First-principles data

formula & symmetry & case & method & remark & result \\
\hline
Mg6PdGa3 & P21/m & - & DFT (r2SCAN) & - & bare plasma frequency ω$_{pl}$ 4.23 eV; v$_F$,rms 6.86 ×10⁵ m/s; resistivity–mean free path product (ρλ) 20.3 ×10⁻¹⁶ Ω m²; smallest principal plasma frequency 3.89 eV; largest principal plasma frequency 4.50 eV; product of resistivity and electron mean free path along the most favourable axis 17.4 ×10⁻¹⁶ Ω m² \\
IrMn & P4/mmm, No. 123 & applied [110]–[001] shear of +3.6% & PBEsol+DMFT & - & largest screened d-shell local moment in the paramagnetic phase 1.783 μB; largest instantaneous d-shell moment m$_{inst}$ 2.637 μB; quasiparticle mass enhancement 3.503 \\
zirconium(IV) silicate & I4$_1$/amd, No. 141 & P substituting for Si neighboring P substituting for Si (PSi–PSi) & DFT (r2SCAN) & some electrons of P_Si–P_Si(-4) may be the host's own; P_Si–P_Si(-4) may not be converged & metastable charge-state transition level (3−/4−) referenced to the VBM 5.28 eV \\
ZrCuGeSb & P4/nmm, No. 129 & - & DFT (r2SCAN) & - & spectral position of the reflectivity minimum 440 nm; R at the reflectance dip 44 % \\
SrP2TeO8 & P21/c & - & r2SCAN shifted to the HSE06 gap & - & photon energy at which the direct absorption coefficient reaches 1 μm⁻¹ 5.95 eV; calculated onset energy in excess of the band gap E$_g$ 0.14 eV; photon energy at which the direct absorption coefficient reaches 10 μm⁻¹ 6.26 eV; 589 nm absorption coefficient due to k-conserving transitions 0.00 per μm; ideal solar cell efficiency for a 0.5 μm thick absorber with direct absorption only 0.0 % \\
AlPSe & P2$_1$/m, No. 11 & - & r2SCAN+rVV10 & - & bulk elastic modulus 22 GPa \\
CaZnP & C2/m, No. 12 & - & HSE12s & - & calculated min. direct gap 1.294 eV; harmonic average of the effective mass of holes over crystal directions 0.725 mₑ; isotropic shear modulus μ (Hill approximation) 33.87 GPa; VRH Young's modulus 85.43 GPa; ν$_H$ 0.261; polycrystalline P-wave velocity 5.467 km/s \\
CsPbGaCl6 & P312 & - & DFT (r2SCAN) & - & average electron effective mass 1.35 mₑ \\
Zr2Pd2Zn & P4/mbm & - & DFT (r2SCAN) & - & L* (CIELAB colour) 78; redness (a*) -4; CIELAB b* (+ yellow, − blue) -2; chroma (C*$_{ab}$) 4 \\
IrCu$_2$Zn$_8$ & Immm, No. 71 & - & DFT (r2SCAN) & - & NN Cu–Zn separation 2.50 Å; NN Ir–Zn separation 2.57 Å; shortest Zn–Zn distance 2.62 Å \\
chalcopyrite magnesium silicon diphosphide & I-42d, No. 122 & T = 600 K & DFT (r2SCAN) & - & a-axis lattice thermal conductivity 12 W/m-K; lattice thermal conductivity along the b axis 12 W/m-K; κ$_{lat}$ (c axis) 12 W/m-K \\
GaAl$_2$N$_3$ & Cc, No. 9 & Al vacancy defect (VAl), at (0, 0.25, 0.5), Wyckoff 4a & r2SCAN with HSE06 band edges & - & 300 K emission peak width (FWHM) for capture of a CBM electron by the -2 charge state 0.54 eV \\
a-In$_{0.48}$Ga$_{0.36}$Sn$_{0.16}$O$_{1.58}$ & - & - & r2SCAN+rVV10 & a learned potential made the glass; this method failed its lab check; its conductivities tend to be low & AF thermal conductivity at 100 K 0.442 W/m-K; AF thermal conductivity at 150 K 0.582 W/m-K; AF thermal conductivity at 200 K 0.678 W/m-K; AF thermal conductivity at 250 K 0.744 W/m-K; AF thermal conductivity at 400 K 0.847 W/m-K; AF thermal conductivity at 500 K 0.877 W/m-K \\
FeRh4Ir & Pmmm & - & DFT (r2SCAN) & - & N_3d(E$_F$) of Fe in states/(eV·Fe atom) 0.76; N_4d(E$_F$) of Rh in states/(eV·Rh atom) 1.35; N_5d(E$_F$) of Ir in states/(eV·Ir atom) 0.94 \\
In2AsP & P4/nmm & 2 + 2 superlattice & DFT-PBEsol & - & mean density of states in a window of roughly ±0.4 eV centred on E$_F$ 0.497 states/eV per atom \\
Be2PN3 & Cmc21 & - & DD-r2SCANH & - & calculated VBM–CBM gap 7.30 eV \\
Sc$_3$Ni$_2$In$_4$ & P-6, No. 174 & - & DFT (r2SCAN) & - & modulus of rigidity (G) 56 GPa; Young modulus 140 GPa \\
LiEuPSe4 & Ama2 & - & vdW-DF-cx & - & formation enthalpy -0.90 eV atom⁻¹ \\
RhSF & P3m1 & interstitial Rh & r2SCAN+rVV10 with HSE06 band edges & - & no. of unpaired electrons for defect charge +2 3; no. of unpaired electrons for defect charge +1 2; no. of unpaired electrons for defect charge 0 1; no. of unpaired electrons for defect charge -1 0.00 \\
a-Si$_{0.85}$C$_{0.15}$ (2.364 g/cc) & - & - & r2SCAN+rVV10 & a learned potential made the glass & Cahill-Pohl minimum thermal conductivity at 300 K 1.1 W/m-K; Cahill-Pohl lower limit to the thermal conductivity at high T 1.4 W/m-K; v$_L$ 7.89 km/s; transverse sound velocity 4.75 km/s \\
Sb4Te4I3Cl & Cm & - & rVV10 & - & formation enthalpy -0.44 eV atom⁻¹ \\
Ca$_2$RhPt$_3$Si$_4$ & P-4m2, No. 115 & neutral antisite Ca on the Pt sublattice (CaPt) (4-fold site), 40-atom supercell & DFT (r2SCAN) & - & mean density of states in a window of roughly ±0.4 eV centred on E$_F$ 0.400 states/eV per atom \\
Ba7Zn2Bi & P1 & - & DFT (r2SCAN) & - & largest atomic magnetic moment 0.36 μB; saturation magnetization 0.00 T; magnitude of the spin polarisation of the Fermi-level density of states 18 %; energy of the lowest non-ferromagnetic order relative to the ferromagnetic state -82 meV per magnetic atom \\
film of Ta$_6$S (10-1) [C2/c] on HfO$_2$ (001) [P4$_2$/nmc] & - & - & r2SCAN+rVV10 & this method failed a lab check: work of separation & separation work 2.21 J/m^2 \\
Ti$_3$NbAl$_2$Ru$_6$ & C2/m, No. 12 & - & GAM & - & formation enthalpy -0.69 eV atom⁻¹ \\
Nb$_2$CTeS & P3m1, No. 156 & - & PBEsol + spin-orbit coupling & - & plasma energy ħω_p 1.5 eV; r.m.s. band velocity at the Fermi level 0.31 ×10⁶ m/s; spin-summed density of states at the Fermi energy 0.16 per eV per atom; λ$_{ep}$ 0.21; transport electron-phonon coupling constant 0.22; λ$_{tr}$-weighted median phonon energy 20 meV \\
Co$_5$Ga$_6$ & Immm, No. 71 & - & DFT (r2SCAN) & - & volume per atom 12.4 Å³ per atom \\
CaSn$_2$S$_3$ & I4/mmm, No. 139 & - & PET-OMat-S (machine-learned potential) & - & volume per atom 24.6 Å³ per atom \\
VPd15Sn4 & P4/mmm & - & DFT (r2SCAN) & - & total magnetic moment per atom 0.00 μB/atom \\
Ba$_3$Zr$_2$PbO$_9$ & P-3m1, No. 164 & biaxially strained by -1.5% in the (0001) plane & DFT-PBEsol & - & average ε$_∞$ 5.064; direction-averaged n(0) 2.250; linear birefringence (e-ray index minus o-ray index) 0.018 \\
IrSb$_2$ & P2$_1$/c, No. 14 & Ge substituting for Sb (GeSb), reduced coordinates (0.16, 0.64, 0.32), position 4e & DD-RSH-CAM & - & charge-state transition level (0/1−) referenced to the VBM 0.00 eV; charge-state transition level (0/1−) under the CBM 0.54 eV \\
Pd2B & Pnnm & -2.4% biaxial strain in the (100) plane & PET-MAD-S 1.6 (machine-learned potential) & - & lowest zone-center optical phonon frequency (negative if imaginary) 89.80 cm⁻¹ \\